{"compound": "sodium magnesium antimonide NaMgSb", "space_group": "#129", "method": "r2SCAN+SOC", "σaa/τ at zero doping and T = 600 K [×10¹⁸ per Ω m s]": 2.6e-05, "σaa/τ at zero doping and T = 900 K [×10¹⁸ per Ω m s]": 0.0039, "intrinsic c-axis conductivity per unit relaxation time (σc/τ) at T = 600 K [×10¹⁸ per Ω m s]": 1.5e-05, "intrinsic c-axis conductivity per unit relaxation time (σc/τ) at T = 900 K [×10¹⁸ per Ω m s]": 0.0021}
{"compound": "alpha-SnSe", "space_group": "#62", "method": "HSE06+SOC", "intrinsic electrical conductivity divided by the relaxation time at 600 K [×10¹⁸ per Ω m s]": 0.00042, "intrinsic electrical conductivity divided by the relaxation time at 900 K [×10¹⁸ per Ω m s]": 0.021}